Calculated properties

Y3RuAl3Si2 (P-62m)
functional: DFT-r2SCAN
(ρλ)_max (worst transport axis): 47.4 ×10⁻¹⁶ Ω m²

KTl2F8 (C2/m)
functional: DFT-r2SCAN
EFG tensor eigenvalue Vzz for K: 0.78 ×10²¹ V/m²
EFG asymmetry parameter η at the K site: 0.94
absolute value of the nuclear quadrupole coupling constant of potassium: 1.14 MHz
max. NQR freq. (K): 0.649 MHz
EFG tensor eigenvalue Vzz for Tl: -16.9 ×10²¹ V/m²
EFG asymmetry parameter η at the Tl site: 0.61

Mg2CdZnO4 (Pm), neutral O vacancy (site 1 of 8), calculated in a cell of 64 atoms
functional: DFT-HSE06
average outward relaxation of the first-neighbor shell around the defect: -0.143 Å
largest host-atom relaxation distance: 0.368 Å

Rb2K3PuO6 (C2/m)
functional: r2SCAN+U
ΔE_hull: 11 meV atom⁻¹
mass per unit volume: 4.54 g cm⁻³

MoPt2-type VPt2
functional: DFT-r2SCAN
d ln M/d ln V: 4.57
B: 238 GPa

cubic CdTe (F-43m)
functional: HSE06+D3
magnetic moment: 0.00 Bohr magnetons per atom

AgTi4S8 (R-3m)
functional: DFT-r2SCAN
dNN(Ti–S): 2.43 Å
dNN(Ag–S): 2.72 Å

Cs2BaInBr5 (Cmc21)
functional: r2SCAN+rVV10
mean net atomic charge of Cs from Bader analysis: 0.85 e
mean net atomic charge of Ba from Bader analysis: 1.55 e
mean net atomic charge of In from Bader analysis: 0.68 e
mean net atomic charge of Br from Bader analysis: -0.78 e